Calculated properties

r2SCAN+rVV10 shifted to the HSE06 gap run on monoclinic C8H16Cl2N4O2 (P21, no. 4) finished: long-wavelength index of refraction = 1.66, ε∞ = 2.77, real refractive index (589 nm) = 1.68, long-wavelength birefringence = 0.122, Δn at 589 nm = 0.131, Abbe number (νd) = 47